First-principles data

formula	symmetry	theory	spin moment of Mn [μB]
NaMnF3	Pnma	r2SCAN0	4.28